Simulation summary

Formula, Symmetry, Method, Remark, Result, expt.
Ga3AlP4, P-43m, r²SCAN, -, elastic modulus c11 141 GPa; elastic modulus c12 62.1 GPa; elastic modulus c44 71.1 GPa, -
BaHfS3, C2/m, r2SCAN+rVV10, -, elastic modulus c46 0.7 GPa, -
PdSnS4, P2/m, r2SCAN+rVV10, -, elastic modulus c44 9.3 GPa; elastic modulus c55 14.9 GPa; elastic modulus c66 56.2 GPa; elastic modulus c15 7.4 GPa; elastic modulus c25 -6.6 GPa; elastic modulus c35 1.1 GPa, -
SnCl4·5H2O, C2/c, r2SCAN+rVV10, -, elastic modulus c44 8.9 GPa; elastic modulus c55 7.2 GPa; elastic modulus c66 4.2 GPa; elastic modulus c15 0.1 GPa; elastic modulus c25 0.4 GPa; elastic modulus c35 -4.7 GPa, -
C12H8MoN2O4Zn, P2_1/m, r2SCAN+rVV10, elastically unstable, elastic modulus c44 4.0 GPa; elastic modulus c55 18.2 GPa; elastic modulus c66 2.0 GPa; elastic modulus c15 -3.6 GPa; elastic modulus c25 -0.2 GPa; elastic modulus c35 7.3 GPa, -
Li2Ti2CoIrSi2, P-4m2, r²SCAN, -, elastic modulus c11 332 GPa; elastic modulus c12 53.4 GPa; elastic modulus c13 126 GPa; elastic modulus c33 275 GPa; elastic modulus c44 139 GPa; elastic modulus c66 73.5 GPa, -
Nd3TaO7, Cmcm, r²SCAN, -, elastic modulus c44 105 GPa; elastic modulus c55 84.1 GPa; elastic modulus c66 79.6 GPa, -
CuTi2O5, C2/c, r²SCAN, -, elastic modulus c46 12.9 GPa, -
Sr3La3MgTe8, R-3m, r2SCAN+rVV10, -, elastic modulus c11 69.7 GPa; elastic modulus c12 23.1 GPa; elastic modulus c13 30.9 GPa; elastic modulus c33 57.2 GPa; elastic modulus c44 32.3 GPa; elastic modulus c14 -13.8 GPa, -
V6PtGa5, Immm, r²SCAN, -, elastic modulus c11 164 GPa; elastic modulus c12 103 GPa; elastic modulus c13 143 GPa; elastic modulus c22 247 GPa; elastic modulus c23 85.2 GPa; elastic modulus c33 157 GPa, -
CaB2S4, P2_1/c, r²SCAN, -, elastic modulus c46 -13.4 GPa, -
Ni5Pt2, C2/m, r²SCAN, -, elastic modulus c44 111 GPa; elastic modulus c55 85.1 GPa; elastic modulus c66 113 GPa; elastic modulus c15 -37.5 GPa; elastic modulus c25 1.2 GPa; elastic modulus c35 31.9 GPa, -
nickel, Fm-3m, r²SCAN, -, elastic modulus c11 311 GPa; elastic modulus c12 174 GPa; elastic modulus c44 147 GPa, "C11 = 250 GPa (rounded values), C12 = 150 GPa (fcc, single crystal, 300 K), C44 = 118.5 GPa (298 K)"
Na2Mn3O7, P-1, r2SCAN+U, -, elastic modulus c24 9.6 GPa; elastic modulus c25 0.0 GPa; elastic modulus c26 53.4 GPa; elastic modulus c34 8.0 GPa; elastic modulus c35 -9.2 GPa; elastic modulus c36 19.2 GPa, -
C15H13N3O2, P-1, r2SCAN+rVV10, -, elastic modulus c11 16.5 GPa; elastic modulus c12 6.6 GPa; elastic modulus c13 4.6 GPa; elastic modulus c22 29.2 GPa; elastic modulus c23 8.7 GPa; elastic modulus c33 33.6 GPa, -
Mg4AgAu2, R-3m, r²SCAN, -, elastic modulus c11 122 GPa; elastic modulus c12 56.0 GPa; elastic modulus c13 41.7 GPa; elastic modulus c33 121 GPa; elastic modulus c44 32.9 GPa; elastic modulus c14 -4.1 GPa, -
RhVSe4, Cm, r2SCAN+rVV10, -, elastic modulus c44 39.6 GPa; elastic modulus c55 16.7 GPa; elastic modulus c66 28.9 GPa; elastic modulus c15 -7.0 GPa; elastic modulus c25 -11.4 GPa; elastic modulus c35 -31.4 GPa, -
Sc4CSe3, Cmmm, r²SCAN, -, elastic modulus c44 63.5 GPa; elastic modulus c55 87.5 GPa; elastic modulus c66 60.4 GPa, -
Ba4CuAg3, Pmm2, r²SCAN, -, elastic modulus c11 37.0 GPa; elastic modulus c12 19.0 GPa; elastic modulus c13 15.2 GPa; elastic modulus c22 38.8 GPa; elastic modulus c23 18.1 GPa; elastic modulus c33 24.5 GPa, -
AgPS3, P4_2/mnm, r2SCAN+rVV10, -, elastic modulus c11 20.6 GPa; elastic modulus c12 12.0 GPa; elastic modulus c13 28.2 GPa; elastic modulus c33 83.2 GPa; elastic modulus c44 0.7 GPa; elastic modulus c66 6.1 GPa, -
Ba3Sr2Mg2, R-3m, r²SCAN, -, elastic modulus c11 25.7 GPa; elastic modulus c12 8.0 GPa; elastic modulus c13 5.4 GPa; elastic modulus c33 27.6 GPa; elastic modulus c44 6.0 GPa; elastic modulus c14 2.6 GPa, -
Mn2Pd6Ag, C2/m, r²SCAN, -, elastic modulus c11 230 GPa; elastic modulus c12 135 GPa; elastic modulus c13 98.1 GPa; elastic modulus c22 194 GPa; elastic modulus c23 128 GPa; elastic modulus c33 231 GPa, -
TaMnP, Pnma, r²SCAN, -, elastic modulus c11 372 GPa; elastic modulus c12 181 GPa; elastic modulus c13 89.6 GPa; elastic modulus c22 336 GPa; elastic modulus c23 129 GPa; elastic modulus c33 315 GPa, -
BaZnSi, P-6m2, r²SCAN, -, elastic modulus c11 106 GPa; elastic modulus c12 26.6 GPa; elastic modulus c13 20.0 GPa; elastic modulus c33 89.1 GPa; elastic modulus c44 28.2 GPa, -